Within r2SCAN meta-GGA, PdPtS<sub>2</sub> (Pmna) is found to have a cell volume of 150.1 Å³ and a number of formula units Z of 2. Pb2HgS2Cl2 (C2/m) was studied in DFT (PBEsol), where its unit cell volume (Z = 2) equals 398.8 Å³. Within r2SCAN meta-GGA, Ca3Cu3Ag (C2/m) is found to have a unit cell volume of 627.5 Å³ and a number of atoms in the cell of 28. Sr<sub>2</sub>SbBr (I4<sub>1</sub>/amd) was studied in r2SCAN meta-GGA, where its volume of the conventional unit cell equals 585.7 Å³, its number of formula units Z equals 4 and its volume per atom equals 36.61 Å³. germanium-I was studied in Tersoff (force field), where its unit cell volume (8 atoms) equals 181.0 Å³. Within DFT (PBE), Zr<sub>3</sub>TiO<sub>8</sub> (C222) is found to have a conventional cell volume of 332.0 Å³, a number of atoms in the cell of 24 and a volume per atom of 13.83 Å³. Within r2SCAN+U, Li<sub>4</sub>Ag<sub>3</sub>Fe<sub>2</sub>Cr<sub>3</sub>O<sub>16</sub> (Cm) is found to have a cell volume (56 atoms) of 619.9 Å³. La<sub>2</sub>Zn<sub>6</sub>SnGe<sub>2</sub> (Amm2) was studied in vdW-DF2, where its volume of the conventional unit cell equals 495.5 Å³ and its number of formula units Z equals 2. Within r2SCAN+U+rVV10, Mg<sub>2</sub>NiO<sub>3</sub> (C2/m) is found to have a unit cell volume of 219.8 Å³ and a number of formula units Z of 4. Within DFT (PBEsol), Bi<sub>2</sub>Sb<sub>2</sub>AsP<sub>3</sub> (Cm) is found to have a volume of the unit cell of 390.9 Å³ and a number of atoms in the cell of 16. AlB4N5 (R3m) was studied in GFN1-xTB (tight binding), where its conventional cell volume (hexagonal axes, 30 atoms) equals 208.0 Å³ and its volume per atom equals 6.934 Å³. Within r2SCAN meta-GGA, Cs<sub>3</sub>CuPdS<sub>4</sub> (Cmcm) is found to have a unit cell volume (36 atoms) of 1143 Å³ and a volume per atom of 31.75 Å³. Sr<sub>2</sub>Y<sub>2</sub>O<sub>2</sub>S<sub>3</sub> (C2/m) was studied in r2SCAN meta-GGA, where its cell volume V equals 404.5 Å³ and its number of atoms in the cell equals 18. Within SevenNet-l3i5 (machine-learned potential), InPS<sub>3</sub> (Immm) is found to have a volume of the unit cell of 533.5 Å³ and a number of atoms in the cell of 20. Within MACE-MPA-0 (machine-learned potential), IrCoZn<sub>2</sub> (P4/mmm) (remark: doubtful: it relaxed to a cell whose proportions differ from the given one's by over 8%) is found to have a unit cell volume of 52.42 Å³, a number of formula units Z of 1 and a volume per atom of 13.11 Å³. Within r2SCAN meta-GGA, WCo<sub>5</sub>NiAl (P4/mmm) is found to have a volume of the conventional unit cell of 91.68 Å³ and a number of atoms in the cell of 8. Within DFT (PBE), CdBe<sub>3</sub>SSe<sub>3</sub> (R3m) is found to have a unit cell volume (hexagonal axes) of 465.9 Å³ and a number of formula units Z of 3. Within r2SCAN meta-GGA, La<sub>3</sub>Rh<sub>4</sub>Ga<sub>4</sub> (C2/m) is found to have a volume of the conventional unit cell (Z = 2) of 459.4 Å³. Sc<sub>5</sub>O<sub>7</sub> (C2/m) was studied in r2SCAN+rVV10, where its volume of the conventional unit cell (Z = 2) equals 260.2 Å³. Within r2SCAN+rVV10, Te2S (Cm) is found to have a unit cell volume of 175.8 Å³ and a number of atoms in the cell of 6. NbHgI<sub>4</sub> (C2/m) was studied in r2SCAN+D3(BJ), where its volume of the unit cell equals 451.4 Å³, its number of formula units Z equals 2 and its volume per atom equals 37.61 Å³. Within DFT (PBE), CsTlTe (P63mc) is found to have a unit-cell volume (Z = 2) of 288.2 Å³. Within rVV10, SnPS<sub>3</sub> (R-3) is found to have a unit-cell volume (hexagonal axes, 30 atoms) of 738.8 Å³ and a volume per atom of 24.63 Å³. Cr<sub>2</sub>MnFe<sub>2</sub>B<sub>2</sub> (Amm2) was studied in r2SCAN meta-GGA, where its cell volume V (14 atoms) equals 139.7 Å³ and its volume per atom equals 9.980 Å³. CdHgSe<sub>2</sub> (P-4m2) was studied in PET-MAD-S 1.6 (machine-learned potential), where its unit-cell volume equals 117.3 Å³ and its number of formula units Z equals 1. Within PET-OMat-S (machine-learned potential), GdYN<sub>2</sub> (P-6m2) is found to have a volume of the unit cell of 70.83 Å³, a number of atoms in the cell of 4 and a volume per atom of 17.71 Å³. MgGeSb2 (I-42d) was studied in HSE06 hybrid DFT, where its cell volume equals 500.8 Å³ and its number of atoms in the cell equals 16. Within r2SCAN meta-GGA, TlSb<sub>3</sub>O<sub>4</sub>I<sub>2</sub> (Amm2) is found to have a volume of the unit cell of 449.6 Å³, a number of atoms in the cell of 20 and a volume per atom of 22.48 Å³. Within vdW-DF3-opt2, TaRuRhAl (I-4m2) is found to have a cell volume V of 118.1 Å³, a number of atoms in the cell of 8 and a volume per atom of 14.77 Å³. W<sub>3</sub>Mo (P4/nmm) was studied in r2SCAN meta-GGA, where its unit-cell volume (8 atoms) equals 126.7 Å³. Nb<sub>3</sub>Te (Pm-3n) was studied in DFT-LDA, where its unit cell volume equals 138.8 Å³ and its number of formula units Z equals 2. Within r2SCAN meta-GGA, ScTaO4 (C2/c) is found to have a unit cell volume of 264.0 Å³ and a number of atoms in the cell of 24.